Fe14AlGe (Cmmm) was studied in WC, where its net magnetic moment equals 26.50 μB per formula unit.
Within mTASK, Mn2CP2O2 (C2/m) is found to have a net magnetic moment of 0.00 μB per formula unit.
Within GGA-PBEsol, TaPd2Ni (P4/mmm) is found to have a net magnetic moment of 0.28 μB per formula unit.
Ce2AgAuSn2 (P3m1) was studied in GGA-PBEsol (remark: another spin order may be lower), where its net magnetic moment equals 1.99 μB per formula unit.
Cu3Nb2O8 (P-1) was studied in HSE, where its net magnetic moment equals 0.00 μB per formula unit.
BiSbMnFeO6 (R3) was studied in r²SCAN (remark: another spin order may be lower), where its net magnetic moment equals 7.64 μB per formula unit.
Ca3MgSe4 (Pm-3m) was studied in r2SCAN+rVV10, where its net magnetic moment equals 0.00 μB per formula unit.
In2NpCl3F3 (Amm2) was studied in r²SCAN, where its net magnetic moment equals 3.00 μB per formula unit.
CaTm5MgS8 (P42/mmc) was studied in r²SCAN (remark: 4f moments left out), where its net magnetic moment equals 0.00 μB per formula unit.
Within r²SCAN, ZrHgH2 (R-3m) is found to have a net magnetic moment of 0.00 μB per formula unit.
Within r²SCAN, YRh3Sn2 (P6/mmm) is found to have a net magnetic moment of 0.00 μB per formula unit.
Within r²SCAN, cobalt manganite (I41/amd) is found to have a net magnetic moment of 5.00 μB per formula unit.
PdAs2H (Pmna) was studied in r²SCAN, where its net magnetic moment equals 0.00 μB per formula unit.
Within AK13, Mg3VO4 (P2/c) is found to have a net magnetic moment of 0.00 μB per formula unit.
K3NaP2O6F2 (P-3m1) was studied in r²SCAN, where its net magnetic moment equals 0.00 μB per formula unit.
ZnGe2S2Br2 (Pm) was studied in r²SCAN, where its net magnetic moment equals 0.00 μB per formula unit.
YCo (R-3m) was studied in r2SCAN+rVV10, where its net magnetic moment equals 0.00 μB per formula unit.
antimony arsenide (P213) was studied in r²SCAN, where its net magnetic moment equals 0.00 μB per formula unit.
Within GGA-PBEsol, Ru2CoNi4 (Imm2) (remark: another spin order may be lower) is found to have a net magnetic moment of 2.09 μB per formula unit.
Within r²SCAN, CaRh2P2 (I4/mmm) is found to have a net magnetic moment of 0.00 μB per formula unit.
Zr4PdSb (I422) was studied in r²SCAN, where its net magnetic moment equals 0.00 μB per formula unit.
ZnGaSnAs3 (P21) was studied in r2SCAN+rVV10, where its net magnetic moment equals 0.00 μB per formula unit.
Within r²SCAN, RbCuPa2S5 (I4/mcm) is found to have a net magnetic moment of 1.99 μB per formula unit.
Within r2SCAN+rVV10, Ba9AgCd4Sb9 (Pmc21) is found to have a net magnetic moment of 0.00 μB per formula unit.